DFT results

| formula | symmetry | functional | highest phonon energy [meV] |
|---|---|---|---|
| Ca2Ni12P7 | P-6 | DFT (r2SCAN) | 53 |